C15H12Br2N2O3 (Cc) | r2SCAN with spin–orbit coupling | valence spin splitting 0.00 meV | conduction spin splitting 0.00 meV